## WNiIr (Ama2)
r²SCAN results
magnetic moment: 0.00 μB per formula unit

## GdBi₂O₄Cl (P4/mmm)
r²SCAN results
remark: other calculations of this phase find no net moment
magnetic moment: 7.00 μB per formula unit